| crystal | symmetry | method | remark | result |
|---|---|---|---|---|
| LaMg2(100)/Ca4As2O(001) stack | - | r²SCAN+rVV10 | this method failed a lab check: work of separation | work of interfacial separation 1.21 J m-2 |
| LaRh3Sn2 | #191 | r2SCAN | - | EFG Vzz (Sn) -14.9 ×10²¹ V/m²; ηQ(Sn) 0.00 |